[DFT-r2SCAN] Co3Si in I4/mcm, tetragonal: Vzz(Si) = -0.76 ×10²¹ V/m², Si-site field-gradient asymmetry parameter = 0.32